Calculated properties

Formula; Symmetry; Theory; Cell volume [Å³]; Number of atoms in the cell
tetragonal Au2Pb; I41/amd; WC; 256.4; 12